DFT results

| Crystal | Symmetry | Functional | Remark | Net magnetic moment per formula unit [μB] |
|---|---|---|---|---|
| LaCr2Si2 | I4/mmm | r2SCAN+SOC | not the ground state; doubtful | 5.68 |
| PaCl5 | C2/c | optB86b-vdW | - | 0.00 |
| CoZn2In | Pnma | r²SCAN | - | 0.00 |
| Si2O3Cl2 | C2 | optB86b-vdW | - | 0.00 |
| BiVS2Se2 | P3m1 | PBE+D3(BJ) | another spin order may be lower | 0.86 |
| SrTi3O6 | P4/mmm | PBEsol | another spin order may be lower | 1.84 |
| MoBiO4 | Pnc2 | r2SCAN+SOC | other calculations of this phase find no net moment | 0.98 |
| VSnS4 | P3m1 | LDA | another spin order may be lower | 1.00 |
| Ca3Co2Si4O14 | Cm | r2SCAN+U | - | 0.00 |
| Li2CuF4 | Fd-3m | r2SCAN+rVV10 | the magnetic order is undecided | 0.00 |
| MnFe2Pt | P-6m2 | r²SCAN | another spin order may be lower | 9.94 |
| Sr2ZrVO6 | Pnma | r2SCAN+U | - | 0.00 |